Within r2SCAN+rVV10 with HSE06 band edges, 1L-MgI2/1L-WTeSe (remark: this method failed a lab check: barrier for holes) is found to have a valence band step from MgI2 to WTeSe of 1.37 eV. Within r2SCAN+rVV10 with HSE06 band edges, 1L-MoSe2/1L-MoS2 (remark: this method failed a lab check: barrier for holes) is found to have a valence band step from MoSe2 to MoS2 of -0.615 eV. 1L-PtSTe/1L-MoxW1−xSe2 (x = 0.75) was studied in r2SCAN+rVV10 with HSE06 band edges (remark: this method failed a lab check: barrier for holes), where its valence band step from PtSTe to Mo0.75W0.25Se2 equals -0.485 eV. 1L-ZrSSe/1L-ZrSeS was studied in r2SCAN+rVV10 with HSE06 band edges (remark: this method failed a lab check: barrier for holes), where its valence band step from ZrSSe to ZrSeS equals 0.101 eV. Within r2SCAN+rVV10 with HSE06 band edges, 1L-PdSe2/1L-In2Se3-oct (remark: this method failed a lab check: barrier for holes) is found to have a valence band step from PdSe2 to In2Se3-oct of -0.822 eV. Within r2SCAN+rVV10 with HSE06 band edges, SnSe2 on MoSe2 (remark: this method failed a lab check: barrier for holes) is found to have a valence band step from SnSe2 to MoSe2 of 0.866 eV. Within r2SCAN+rVV10 with HSE06 band edges, 1L-SnS/1L-arsenene (remark: this method failed a lab check: barrier for holes) is found to have a valence band step from SnS to arsenene of -0.532 eV. Within r2SCAN+rVV10 with HSE06 band edges, 1L-PbI2/1L-SnS2 (remark: this method failed a lab check: barrier for holes) is found to have a valence band step from PbI2 to SnS2 of -0.581 eV.